Computed values

| Formula | Space group | Method | Formation energy [eV/atom] |
|---|---|---|---|
| CoIr₂Ni₅ | Pbam, no. 55 | DFT-r2SCAN | 0.02 |
| H₃Nb₂S₆Ta | Cm, no. 8 | SCAN+rVV10 | -1.02 |